Simulation summary

## ScAsS (space group P4/nmm, tetragonal), (1 0 1)-oriented surface
r²SCAN results
E_surf: 0.55 J/m^2

## Gd4Al4O11 (space group Pm)
HSE06 results
computed band-gap energy: 2.41 eV

## KPu2F8 (space group C2/m, monoclinic)
r2SCAN+U results
PDOS(EF) of plutonium 6d orbitals per eV per atom of Pu: 0.014
PDOS(EF) of plutonium 5f orbitals per eV per atom of Pu: 3.93
PDOS(EF) of fluorine 2p orbitals per eV per atom of F: 0.049

## Au2CuSn (space group R3m, rhombohedral)
HSE06 results
lowest zone-center optical phonon frequency (negative if imaginary): 69.64 cm^-1

## CrGeSbO6 (space group P4_2nm, tetragonal), T/K = 300
r2SCAN+U results
lattice thermal conductivity along the a axis within a single 100 nm grain: 16 W/m·K
lattice thermal conductivity along the b axis within a single 100 nm grain: 16 W/m·K
κL along c in a single 100 nm grain: 16 W/m·K

## TiMnPd6 (space group P4/mmm, tetragonal), (1 1 2)-oriented surface, TiMnPd6-terminated, with TiMnPd6 beneath
r²SCAN results
outward displacement of the outermost Pd atoms relative to the slab centre: 0.00 Å
outward displacement of the outermost Ti atoms relative to the slab centre: -0.24 Å
outward displacement of the outermost Mn atoms relative to the slab centre: -0.07 Å

## HfSSe/Mo0.75W0.25Te2 van der Waals heterostructure
HSE06 with r2SCAN's spin-orbit shift results
computed energy gap of Mo0.75W0.25Te2: 1.328 eV
computed energy gap of HfSSe: 1.411 eV

## I4/mcm CuAl2(101) on P63mc ZnS(10-10) [4H polytype]
r2SCAN+rVV10 results
d_min (film–substrate): 2.32 Å
interface dipole potential: -0.24 eV

## C32H28F6N8O4Zn (space group P-1, triclinic), S-on-F substitution (SF), 2i site at (0.5, 1.0, 0.66), in equilibrium with the host's decomposition products
r2SCAN+rVV10 with HSE06 band edges results
energy of formation for net charge 0 with the electron chemical potential at the VBM: 1.42 eV
energy of formation for net charge -1 with the electron chemical potential at the VBM: 3.64 eV

## Bi2SbTe3 (space group P-3m1)
r2SCAN+rVV10 results
⟨V_Bader⟩(Bi): 27.3 Å3
⟨V_Bader⟩(Sb): 33.5 Å3
⟨V_Bader⟩(Te): 39.0 Å3

## BaGaWO5 (space group C2/c, monoclinic)
r2SCAN+U results
largest sphere-integrated spin magnetisation: 0.46 μB
stabilization energy of the best altermagnetic state over the best competing magnetic state: -26 meV per magnetic atom

## BaSrSn (space group P4/nmm, tetragonal), same cell size and shape as BaCaSn
r²SCAN results
average nearest-neighbour interatomic distance: 3.329 Å
mean distance between the strontium site and the 4 closest atoms: 3.314 Å